chalcopyrite TlAgS2 by r2SCAN+rVV10 → density ρ 6.18 g/cc, decomposition energy (negative if stable) 20 meV per atom, E_coh per atom 3.12 eV atom⁻¹
BePuF5 [No. 15] by r²SCAN → electron effective mass m* 41.00 m_e
BaSr4Zn5 [P4/mmm] by r²SCAN → unscreened Drude plasma frequency ħω_p 4.44 eV, smallest principal value of unscreened ħω_p 3.88 eV, energy of the lowest plasmon mode 9.21 eV, plasmonic figure of merit −ε′/ε″ at 633 nm 0.61, solar-weighted absorptance of an optically thick sample 32 %, visible light transmittance of a 10 nm film 39 %
Hf6RhTe2 [No. 189] by r²SCAN → N(E_F) 0.50 per eV per atom
Gd2GeCl2 [P-3m1] by r2SCAN+rVV10 → phonon free energy at 50 K 25 meV per atom, phonon free energy at 100 K 20 meV per atom, phonon free energy at 200 K -2 meV per atom, phonon free energy at 298 K -36 meV per atom, phonon free energy at 600 K -183 meV per atom, phonon free energy at 1000 K -438 meV per atom
C6H12Cl2GeSe2 [No. 36] by r2SCAN+rVV10 and r2SCAN → Frohlich constant for electrons 3.43, binding energy of the electron polaron 76 meV, effective longitudinal optical phonon frequency 21 meV
LaIrPtSn2 [No. 129] by r²SCAN → shortest Ir–Sn bond length 2.57 Å, shortest Pt–Sn bond length 2.68 Å, shortest La–Sn bond length 3.50 Å
Cu2HgGeTeSe3 [No. 8] by r2SCAN+rVV10 → 3d-projected electron count per Cu site in the occupied bands 9.8, E_F-referenced center of mass of the occupied Cu 3d partial DOS -2.23 eV, 5d-projected electron count per Hg site in the occupied bands 10, E_F-referenced center of mass of the occupied Hg 5d partial DOS -7.41 eV, 4s-projected electron count per Ge site in the occupied bands 1.4, E_F-referenced center of mass of the occupied Ge 4s partial DOS -10.02 eV
BaHBrCl [No. 6], under biaxial strain of +1% in the (001) plane, other dimensions fixed by mTASK → calculated energy band gap 8.0 eV
Nb4B2SnS [P-6m2], (11-20) surface, 6.6 Å film by HSE06 → electronic density of states near the Fermi level (within about 0.2 eV) 0.426 states/eV per atom
Cr2Pt9Au [No. 123] by r²SCAN → density of states at the Fermi level with spin-orbit coupling 1.12 per eV per atom
W2MoTe4Se2 [No. 156], free carriers (electrons) by r2SCAN+SOC (remark: The undoped crystal's own electrons and holes change the coefficient by 10 μV/K or more up to 10¹⁸ per cm³ at 300 K, up to 10¹⁹ at 600 K and up to 10²⁰ at 900 K, and the second set's often at heavier doping and lower temperature too. Those values hang on the gap, and on giving electrons and holes the same relaxation time. r2SCAN usually makes a gap too narrow. HSE06 gives these bands a gap of 0.38 eV) → thermoelectric power (TEP) at 300 K with doping of 1e+18 per cubic centimetre -382 μV/K, thermoelectric power (TEP) at 300 K with doping of 1e+19 per cubic centimetre -264 μV/K, thermoelectric power (TEP) at 300 K with doping of 1e+20 per cubic centimetre -80 μV/K, thermoelectric power (TEP) at 300 K with doping of 1e+21 per cubic centimetre -30 μV/K
SrPd2Bi [No. 166] by r2SCAN+rVV10 → interband imaginary permittivity ε″ at 0.5 eV 19, interband imaginary permittivity ε″ at 0.75 eV 10, interband imaginary permittivity ε″ at 1 eV 21, interband imaginary permittivity ε″ at 1.25 eV 19, interband imaginary permittivity ε″ at 1.5 eV 16, interband imaginary permittivity ε″ at 2 eV 11
CsRb2AlSb2 [No. 72] by r2SCAN+rVV10 → ΔE_hull 23 meV per atom, E_coh per atom 2.51 eV atom⁻¹, density ρ 3.80 g/cc, formation enthalpy with spin-orbit coupling -0.551 eV atom⁻¹
RbPu4O12 [No. 12] by r²SCAN → ΔE_hull 115 meV per atom, E_coh per atom 5.45 eV atom⁻¹, density ρ 6.94 g/cc, formation enthalpy with spin-orbit coupling -2.724 eV atom⁻¹
BaCu5Al2 [No. 71] by r²SCAN → reflectivity at 450 nm 56 %, reflectivity at 550 nm 73 %, reflectivity at 633 nm 81 %, reflectivity at 650 nm 81 %
1L-PtS2/Cu(100) by r2SCAN+rVV10 with HSE06 band edges (remark: this method failed a lab check: a barrier's change between two contacts, against spectra) → n-type Schottky barrier 1.018 eV, p-type Schottky barrier 1.633 eV
Ba7Bi3N2 [No. 65] by r2SCAN+rVV10 → Ba 5d projected DOS at the Fermi level (states/eV per Ba atom) 0.13, Bi 6s projected DOS at the Fermi level (states/eV per Bi atom) 0.020, Bi 6p projected DOS at the Fermi level (states/eV per Bi atom) 0.87, N 2p projected DOS at the Fermi level (states/eV per N atom) 0.14
Nb2O2(Se2O5)(SeO3)2 [No. 7] by r²SCAN → m_h* along c 1.2 m_e, hole effective mass along b 9.4 m_e
ScHf6N8 [No. 225] by r2SCAN+rVV10 → net magnetization 0.0 μ_B/atom
cuprite Cu2O, pair made of a substitutional Mg impurity at the Cu site and a substitutional Mg impurity at the Cu site (Mg_Cu–Mg_Cu) by r²SCAN → association energy (Mg_Cu• + Mg_Cu• ⇌ (Mg_Cu–Mg_Cu)••, positive = bound) 0.03 eV
BaSr2LaRh [P4/mmm] by r²SCAN → interstitial electron count per f.u. 0.29
wurtzite MgTe [P63mc] by PBEsol (remark: without LO-TO splitting) → maximum zone-center phonon frequency (no LO-TO splitting) 261 cm-1
Ag2GeSbTe4 [P2/m] by r2SCAN+rVV10 → Ge-site V_zz 0.34 ×10²¹ V/m², electric field gradient asymmetry η at the germanium nucleus 0.01, Ge quadrupolar coupling magnitude 1.63 MHz, highest Ge NQR frequency 0.272 MHz, Sb-site V_zz -1.17 ×10²¹ V/m², electric field gradient asymmetry η at the antimony nucleus 0.73
Na2Ni(SeO4)2·2H2O [No. 2] by r2SCAN+U → elastic stiffness constant C44 25.7 GPa, elastic stiffness constant C55 26.0 GPa, elastic stiffness constant C66 23.1 GPa, elastic stiffness constant C14 5.3 GPa, elastic stiffness constant C15 -0.8 GPa, elastic stiffness constant C16 -13.7 GPa
hexagonal-diamond Ge by HSE06 → high-frequency dielectric constant 14.6, optical refractive index 3.82, birefringence 0.109, R (below E_g) 0.342, electronic polarizability 4.46 Å³ per formula unit; vs expt.: Ge (Fd-3m): electronic permittivity = 16.4 (single crystal, low-frequency limit of interband (electronic) response); Ge (amorphous): refractive index = 4 (long-wavelength limit)
non-crystalline Ge0.22Sb0.12Se0.66 by r2SCAN with HSE06's shift (remark: a learned potential made the glass) → refractive index at a wavelength of 1550 nm 2.620
Cu3Cr4S8 [No. 160] by r²SCAN → μ_0M_s 0.50 T, spin polarization at E_F 85 %
C12H7Cl3 [No. 2] by r2SCAN+rVV10 → shortest C–H bond length 1.08 Å, distance between nearest carbon atoms 1.38 Å, shortest C–Cl bond length 1.72 Å
Mn3O2F6 [No. 7] by r2SCAN+U → slope of ln(magnetic moment) vs. ln(volume) 0.16, bulk modulus B 81.5 GPa
MgNi2B2 [No. 139] by PBEsol+SOC → electronic density of states near the Fermi level (within about 0.2 eV) 0.535 states/eV per atom
ordered Hf0.8Ti0.2S1.2Se0.8 [No. 156], uniaxial [1-100] strain of -1% by HLE17 → calculated minimum direct band gap 0.437 eV